Computed values

## GeIrTe (space group P2_1/c, No. 14)
DFT (r2SCAN) results
elastic constant C46: -26.4 GPa

## CuNdGe2 (space group Cmcm, No. 63)
DFT (r2SCAN) results
elastic constant C44: 47.6 GPa
elastic constant C55: 58.8 GPa
elastic constant C66: 52.7 GPa

## C24H20N2O12 (space group P-1, No. 2)
r2SCAN+rVV10 results
elastic constant C45: -2.9 GPa
elastic constant C46: -5.2 GPa
elastic constant C56: 1.9 GPa

## GaIr4Sc5 (space group P4/mmm, No. 123)
DFT (r2SCAN) results
elastic constant C11: 215 GPa
elastic constant C12: 129 GPa
elastic constant C13: 118 GPa
elastic constant C33: 187 GPa
elastic constant C44: 87.5 GPa
elastic constant C66: 84.3 GPa

## Ga6Zr2Sc (space group P6/mmm, No. 191)
DFT (r2SCAN) results
elastic constant C11: 224 GPa
elastic constant C12: 80.5 GPa
elastic constant C13: 67.8 GPa
elastic constant C33: 121 GPa
elastic constant C44: 74.4 GPa

## MnBiF5 (space group C2/c, No. 15)
r2SCAN+U results
remark: elastically unstable
elastic constant C11: 102 GPa
elastic constant C12: 4.2 GPa
elastic constant C13: 68.2 GPa
elastic constant C22: 86.8 GPa
elastic constant C23: 37.4 GPa
elastic constant C33: 161 GPa

## Ba3Au3Zn (space group C2/m)
DFT (r2SCAN) results
elastic constant C11: 47.9 GPa
elastic constant C12: 25.4 GPa
elastic constant C13: 26.4 GPa
elastic constant C22: 56.2 GPa
elastic constant C23: 30.0 GPa
elastic constant C33: 46.2 GPa

## YVS3 (space group Pnma)
DFT (r2SCAN) results
elastic constant C44: 31.5 GPa
elastic constant C55: 37.6 GPa
elastic constant C66: 63.6 GPa

## Ga5AgSc3 (space group P-62m, No. 189)
DFT (r2SCAN) results
elastic constant C11: 142 GPa
elastic constant C12: 72.3 GPa
elastic constant C13: 62.5 GPa
elastic constant C33: 162 GPa
elastic constant C44: 76.8 GPa

## Rh3Pd2B2 (space group C2/m)
DFT (r2SCAN) results
elastic constant C44: 79.2 GPa
elastic constant C55: 66.3 GPa
elastic constant C66: 62.0 GPa

## HfAg2Ba2Se5 (space group C2/m, No. 12)
r2SCAN+rVV10 results
elastic constant C11: 66.8 GPa
elastic constant C12: 38.4 GPa
elastic constant C13: 52.7 GPa
elastic constant C22: 105 GPa
elastic constant C23: 42.7 GPa
elastic constant C33: 96.2 GPa

## CoB2F8 (space group C2/c, No. 15)
r2SCAN+U+rVV10 results
elastic constant C11: 40.7 GPa
elastic constant C12: 17.0 GPa
elastic constant C13: 10.8 GPa
elastic constant C22: 19.1 GPa
elastic constant C23: 5.0 GPa
elastic constant C33: 20.3 GPa

## Pd7Tb3P4 (space group C2/m, No. 12)
DFT (r2SCAN) results
elastic constant C46: -5.8 GPa

## ordered CaIn0.5Al0.5 (space group Amm2, No. 38)
DFT (r2SCAN) results
elastic constant C44: 16.6 GPa
elastic constant C55: 40.0 GPa
elastic constant C66: 40.1 GPa

## K2Mg(H2P2O7)2·2H2O (space group P-1, No. 2)
DFT (r2SCAN) results
elastic constant C11: 66.7 GPa
elastic constant C12: 11.0 GPa
elastic constant C13: 3.6 GPa
elastic constant C22: 54.9 GPa
elastic constant C23: 15.8 GPa
elastic constant C33: 53.4 GPa

## RhZn2F8 (space group C2/m, No. 12)
DFT (r2SCAN) results
elastic constant C46: -4.7 GPa

## Cu4BaAs3 (space group P4/mmm, No. 123)
DFT (r2SCAN) results
elastic constant C11: 144 GPa
elastic constant C12: 30.3 GPa
elastic constant C13: 56.5 GPa
elastic constant C33: 91.7 GPa
elastic constant C44: 24.3 GPa
elastic constant C66: 17.9 GPa

## ScZn2Ge2 (space group Cmcm)
DFT (r2SCAN) results
elastic constant C44: 63.7 GPa
elastic constant C55: 65.6 GPa
elastic constant C66: 66.5 GPa

## Ni12SrB6 (space group R-3m, No. 166)
DFT (r2SCAN) results
elastic constant C11: 322 GPa
elastic constant C12: 117 GPa
elastic constant C13: 118 GPa
elastic constant C33: 330 GPa
elastic constant C44: 107 GPa
elastic constant C14: -11.7 GPa

## IrNi3Si2 (space group Pmc2_1, No. 26)
DFT (r2SCAN) results
elastic constant C11: 365 GPa
elastic constant C12: 172 GPa
elastic constant C13: 203 GPa
elastic constant C22: 369 GPa
elastic constant C23: 205 GPa
elastic constant C33: 272 GPa

## Pd2Ni2TiZrHfAs4 (space group Pm, No. 6)
DFT (r2SCAN) results
elastic constant C44: 71.2 GPa
elastic constant C55: 56.5 GPa
elastic constant C66: 71.9 GPa
elastic constant C15: 6.1 GPa
elastic constant C25: 0.7 GPa
elastic constant C35: 4.2 GPa

## AuCu3-type Pt3Y
DFT (r2SCAN) results
elastic constant C11: 262 GPa
elastic constant C12: 148 GPa
elastic constant C44: 91.4 GPa

## ordered Ba0.5Sr0.5S (space group P4/mmm, No. 123)
r2SCAN+rVV10 results
elastic constant C11: 87.5 GPa
elastic constant C12: 44.2 GPa
elastic constant C13: 17.7 GPa
elastic constant C33: 115 GPa
elastic constant C44: 22.2 GPa
elastic constant C66: 48.1 GPa

## InZn3Ca (space group Cmme, No. 67)
DFT (r2SCAN) results
elastic constant C11: 91.0 GPa
elastic constant C12: 49.3 GPa
elastic constant C13: 35.2 GPa
elastic constant C22: 92.7 GPa
elastic constant C23: 48.8 GPa
elastic constant C33: 87.1 GPa